DFT results

At the optB88-vdW level, Pb in I4/mmm shows a volume of the unit cell of 64.82 Å³ and a number of atoms in the cell of 2. At the optB86b-vdW level, Ni2HfGa in Fm-3m shows a cell volume of 220.0 Å³ and a number of atoms in the cell of 16. At the r2SCAN meta-GGA level, Bi2YS4Cl in C2/m shows a volume of the unit cell (Z = 2) of 397.1 Å³ and a volume per atom of 24.82 Å³. At the r²SCAN+U level, ErNiO3 in P2_1/c shows a unit cell volume (20 atoms) of 207.4 Å³. At the r²SCAN+D3 level, Ba5In4Te4S7 in Imm2 shows a cell volume (40 atoms) of 1266 Å³. At the r²SCAN+U level, NaCr(CO3)2 in R-3 shows a volume of the conventional unit cell (hexagonal axes, Z = 3) of 304.5 Å³. At the PET-MAD-S 1.6 (machine-learned potential) level, Ta2CSi in R-3m shows a unit cell volume (hexagonal axes, 12 atoms) of 164.8 Å³. At the r²SCANh level, Tl2Te3O7 in P-1 shows a volume of the conventional unit cell (Z = 2) of 442.1 Å³ and a volume per atom of 18.42 Å³. According to r²SCAN+rVV10, C14H20O3S in C2 has a volume of the unit cell (Z = 4) of 1363 Å³ and a volume per atom of 8.970 Å³. According to SevenNet-l3i5 (machine-learned potential), KYFeCl6 in P312 has a unit cell volume (Z = 1) of 267.0 Å³. At the r²SCAN50 level, Pb2SnS3 in Pmmn (remark: doubtful: it relaxed to a cell whose proportions differ from the given one's by over 8%) shows a conventional cell volume (Z = 2) of 330.1 Å³. At the PBE+D3(BJ) level, WSSe in P-3m1 shows a cell volume (6 atoms) of 111.7 Å³. At the GFN1-xTB (tight binding) level, In2PAs in R3m shows a cell volume V (hexagonal axes) of 326.9 Å³ and a number of formula units Z of 3. At the r2SCAN meta-GGA level, CeMn4Al8 in I4/mmm shows a cell volume of 411.1 Å³ and a number of formula units Z of 2. At the PBE0 level, Rb2CuVS4 in Fddd shows a unit cell volume of 1761 Å³ and a number of formula units Z of 8. At the r²SCAN+U level, CsCoPdF5 in Imma shows a unit cell volume of 523.5 Å³ and a number of formula units Z of 4. At the r²SCAN+SOC level, HfNbInC in P-3m1 shows a cell volume V (8 atoms) of 133.2 Å³. At the DFT (PBEsol) level, AlB2-type ThAl2 shows a unit cell volume of 68.37 Å³ and a number of formula units Z of 1. At the SevenNet-0 (machine-learned potential) level, cubic perovskite YAlO3 shows a conventional cell volume (5 atoms) of 51.33 Å³ and a volume per atom of 10.27 Å³. At the DFT (PBEsol) level, Ga2AlSb2As in Cm shows a volume of the unit cell of 640.4 Å³, a number of atoms in the cell of 24 and a volume per atom of 26.68 Å³. At the r²SCAN+rVV10 level, Cs2Pr2PaSe6 in C2/m shows a unit-cell volume (22 atoms) of 813.3 Å³. According to r²SCAN+rVV10, NaSrSb in P-62m has a unit cell volume (9 atoms) of 283.1 Å³. At the r2SCAN meta-GGA level, Sc4GaCSb in Cmcm shows a unit cell volume of 565.6 Å³ and a number of atoms in the cell of 28. At the r2SCAN meta-GGA level, YZnSn2 in P4/nmm shows a cell volume V of 186.0 Å³ and a number of atoms in the cell of 8. According to HSE06 hybrid DFT, Ag26W7O34 in P2 has a volume of the conventional unit cell (Z = 1) of 1050 Å³ and a volume per atom of 15.67 Å³. According to Stillinger-Weber (force field), Cd3S2Te in P6_3mc has a cell volume (12 atoms) of 331.0 Å³. At the DFT (PBEsol) level, ZrSi7 in Fm-3m shows a volume of the unit cell of 476.5 Å³ and a number of atoms in the cell of 32. At the r²SCAN+SOC level, Sr3RhN3 in P6_3/m shows a unit cell volume of 269.5 Å³ and a number of atoms in the cell of 14. At the rVV10 level, ordered FeS0.5Se0.5 in P2_1/m (remark: doubtful) shows a unit cell volume of 141.7 Å³ and a number of atoms in the cell of 8. According to AM05, Li2TiMoO6 in P4/mmm has a unit cell volume (10 atoms) of 112.2 Å³. At the r2SCAN meta-GGA level, CaYAgS3 in R3m shows a unit cell volume (hexagonal axes, Z = 6) of 840.6 Å³ and a volume per atom of 23.35 Å³. According to PET-OMat-S (machine-learned potential), Pd5Al3 in Cmmm has a cell volume (Z = 2) of 234.7 Å³ and a volume per atom of 14.67 Å³.